1. manganese ditelluride in R3̄m: r2SCAN+rVV10 mean Bader basin volume (Mn) 12.2 Å³, mean Bader basin volume (Te) 34.3 Å³
2. AgAcPb₂S₄ in Cmcm: r2SCAN+rVV10 mean Bader basin volume (Ag) 19.7 Å³, mean Bader basin volume (Pb) 23.8 Å³, mean Bader basin volume (Ac) 25.1 Å³, mean Bader basin volume (S) 28.1 Å³
3. orthorhombic BaBr2 in Pnma: r2SCAN+rVV10 mean Bader basin volume (Ba) 27.0 Å³, mean Bader basin volume (Br) 36.8 Å³
4. CsYSnTe3 in P21/m: r2SCAN+rVV10 mean Bader basin volume (Cs) 39.7 Å³, mean Bader basin volume (Y) 16.4 Å³, mean Bader basin volume (Sn) 27.5 Å³, mean Bader basin volume (Te) 49.3 Å³
5. Mn₇W₆ in R3̄m: r²SCAN mean Bader basin volume (W) 16.6 Å³, mean Bader basin volume (Mn) 11.3 Å³
6. Ni₂WSi₃ in Pmc2₁: r²SCAN mean Bader basin volume (W) 15.4 Å³, mean Bader basin volume (Ni) 12.2 Å³, mean Bader basin volume (Si) 12.3 Å³
7. In₂Ca₅ in R3̄m: r²SCAN mean Bader basin volume (Ca) 18.7 Å³, mean Bader basin volume (In) 70.4 Å³
8. Mn₂Se₃S in Pm: r2SCAN+rVV10 mean Bader basin volume (Mn) 9.9 Å³, mean Bader basin volume (Se) 25.9 Å³, mean Bader basin volume (S) 23.9 Å³
9. Au₃AgPd₆ in P2₁/m: r²SCAN mean Bader basin volume (Pd) 15.3 Å³, mean Bader basin volume (Ag) 15.2 Å³, mean Bader basin volume (Au) 17.4 Å³
10. CdScO₅As in C2/c: r²SCAN mean Bader basin volume (Cd) 15.8 Å³, mean Bader basin volume (Sc) 8.4 Å³, mean Bader basin volume (As) 7.7 Å³, mean Bader basin volume (O) 14.6 Å³
11. BiKCl₄ in C2/c: r2SCAN+rVV10 mean Bader basin volume (K) 22.4 Å³, mean Bader basin volume (Bi) 20.6 Å³, mean Bader basin volume (Cl) 35.5 Å³
12. La2ScAu4Al3 in P-4m2: r²SCAN mean Bader basin volume (La) 23.1 Å³, mean Bader basin volume (Sc) 11.9 Å³, mean Bader basin volume (Au) 32.1 Å³, mean Bader basin volume (Al) 10.2 Å³
13. Ti8NiCu3 in P4/mmm: r²SCAN mean Bader basin volume (Ti) 13.0 Å³, mean Bader basin volume (Ni) 17.5 Å³, mean Bader basin volume (Cu) 18.1 Å³
14. ZrGaBr₅ in C2/c: r2SCAN+rVV10 mean Bader basin volume (Ga) 27.3 Å³, mean Bader basin volume (Zr) 12.8 Å³, mean Bader basin volume (Br) 38.2 Å³
15. Gd₃CBr₅ in P1̄: r2SCAN+rVV10 mean Bader basin volume (Gd) 17.9 Å³, mean Bader basin volume (C) 14.7 Å³, mean Bader basin volume (Br) 36.8 Å³
16. C₁₀H₈MnN₁₄ in P1̄: r2SCAN+rVV10 mean Bader basin volume (Mn) 9.9 Å³, mean Bader basin volume (C) 10.7 Å³, mean Bader basin volume (N) 13.9 Å³, mean Bader basin volume (H) 5.9 Å³
17. CdHg₂Se₃ in Cc: r2SCAN+rVV10 mean Bader basin volume (Hg) 27.2 Å³, mean Bader basin volume (Cd) 22.3 Å³, mean Bader basin volume (Se) 32.0 Å³
18. Ru₂LaC₂ in Fddd: r²SCAN mean Bader basin volume (La) 19.9 Å³, mean Bader basin volume (Ru) 14.8 Å³, mean Bader basin volume (C) 10.6 Å³
19. NiY₄TeSe₂ in P2/m: r2SCAN+rVV10 mean Bader basin volume (Y) 16.5 Å³, mean Bader basin volume (Ni) 30.4 Å³, mean Bader basin volume (Te) 37.3 Å³, mean Bader basin volume (Se) 32.6 Å³
20. ZrGa₃Cl₇ in Cm: r2SCAN+rVV10 mean Bader basin volume (Ga) 24.4 Å³, mean Bader basin volume (Zr) 11.7 Å³, mean Bader basin volume (Cl) 30.0 Å³
21. Ni₆Lu₃Si₂ in Im3̄m: r²SCAN mean Bader basin volume (Lu) 15.1 Å³, mean Bader basin volume (Ni) 13.3 Å³, mean Bader basin volume (Si) 16.1 Å³
22. Co₂NbHf₂ in Immm: r²SCAN mean Bader basin volume (Hf) 15.1 Å³, mean Bader basin volume (Nb) 17.3 Å³, mean Bader basin volume (Co) 17.4 Å³
23. Zn₂Pd₂ZrMg in P3̄m1: r²SCAN mean Bader basin volume (Mg) 5.8 Å³, mean Bader basin volume (Zr) 15.2 Å³, mean Bader basin volume (Pd) 23.3 Å³, mean Bader basin volume (Zn) 15.9 Å³
24. GaTl₅Cl₆ in C2/m: r2SCAN+rVV10 mean Bader basin volume (Tl) 31.8 Å³, mean Bader basin volume (Ga) 24.2 Å³, mean Bader basin volume (Cl) 31.8 Å³